According to HSE06 hybrid DFT, orthorhombic magnesium tetraboride in Pnma (+1.2% (001) biaxial strain) has a first-shell Mg bond distance (max.) of 2.468 Å and an out-of-plane strain ε_⊥ for the (001) orientation of -0.853 %.